HfTi$_5$Mn$_4$ (P4/mmm) by DFT (r2SCAN) => magnetization M 0.30 μB per atom
RaCoF$_6$ (C2/m) by r2SCAN+U => magnetization M 0.00 μB per atom
ScMgZrRu (P4mm) by DFT (r2SCAN) => magnetization M 0.00 μB per atom
UOI$_3$ (C2/m) by r2SCAN+rVV10 => magnetization M 0.00 μB per atom
TiAuAl, film with its surfaces parallel to the (11-20) planes, thickness ~11 Å, Ga replacing the outermost Al atoms by HISS => magnetization M 0.45 μB per atom
Li$_2$MnCr$_2$Ti$_2$(PO$_4$)$_6$ (P-1) by r2SCAN+U => magnetization M 0.03 μB per atom
Ra$_2$CoNbO$_6$ (I4/mmm) by r2SCAN+U => magnetization M 0.00 μB per atom
MnFe$_2$CoNi (Fmm2), +2% [010] uniaxial strain, lateral dimensions fixed by DFT-PBEsol => magnetization M 1.51 μB per atom
HfCo$_6$Al$_5$ (Cmmm) by DFT (r2SCAN) => magnetization M 0.00 μB per atom
Tl$_2$MnU$_2$Se$_6$ (C2/m) by r2SCAN+rVV10 => magnetization M 0.82 μB per atom
Ca$_4$CrV$_3$O$_{12}$ (P-1) by DFT (r2SCAN) (remark: the magnetic order is undecided) => magnetization M 0.05 μB per atom
Fe$_5$Co$_2$Ni (I4/mmm) by SOGGA11 => magnetization M 2.10 μB per atom
BiIn$_3$Te$_6$ (Pnma) by r2SCAN+rVV10 => magnetization M 0.00 μB per atom
Fe2Pt3Pd7 (C2/m), +1.8% shear strain between [010] and [100] by hybrid DFT (HSE06) => magnetization M 0.90 μB per atom
C$_{14}$H$_{10}$Cl$_4$FeO$_2$S$_7$ (P-1) by r2SCAN+rVV10 => magnetization M 0.00 μB per atom
Y$_6$Rh$_2$Ge (Immm) by DFT (r2SCAN) => magnetization M 0.00 μB per atom